perturbation theory (r2SCAN) gives rock-salt SrTe (space group Fm-3m) an ε_∞ (AMSET input) of 5.4.
r2SCAN predicts that ZnCu₂Pd₉ (space group P4/mmm, #123) has an avg. Bader vol. (Pd) of 15.3 Å³, an avg. Bader vol. (Cu) of 11.2 Å³ and an avg. Bader vol. (Zn) of 11.0 Å³.
r2SCAN, harmonic predicts that Au4Cd (space group I4/m) has a max. phonon freq. (r2SCAN) of 144 cm^-1, a min. cell-doubling phonon freq. (r2SCAN, imaginary as negative) of 35 cm^-1, an edge wavenumber ratio ν_high/ν_low for the first gap in the r2SCAN lattice vibration spectrum (1 in the absence of a gap) of 1, a single-axis r.m.s. atomic displacement √⟨u²⟩ of Au at T = 0 K (r2SCAN meta-GGA) of 0.03736 Å, an average vibrational frequency of Au (r2SCAN) of 74 cm^-1 and a mean force constant of Au (r2SCAN) of 75 N/m.
r2SCAN gives NbTi₅C₆ (space group C2/m, #12) an E_p,mid/E_p,max of the three principal plasma energies of 0.99, an integrated solar absorptance A_sol of an optically flat surface of 51 %, a luminous transmittance in daylight (10 nm film) of 25 %, a localised surface plasmon Q factor (−ε_1/ε_2) for 633 nm light of 0.00, a spectral reflectance at 633 nm of 46 % and a polarization-dependent reflectance difference (633 nm) of 0 points.
r2SCAN predicts that Rh₄ScSr (space group F-43m, #216) has a ΔH_f of -0.44 eV atom⁻¹.
r2SCAN with HSE06 band edges predicts that a substitutional lithium impurity at the calcium site (LiCa) in Zr₂HfCa₃N₆ (space group C2/m, #12) (Wyckoff 2a (0, 0, 0), at the chemical potential limit that most favors the defect) has an energy of defect formation with the Fermi level at the gap centre of 1.06 eV.
r2SCAN gives InPt₂Sb (space group P-6m2, #187) a C11 of 181 GPa, a C12 of 131 GPa, a C13 of 89.4 GPa, a C33 of 299 GPa and a C44 of 59.3 GPa.
r2SCAN gives CuMgIn4S8 (space group R3m) a bulk modulus B of 75 GPa.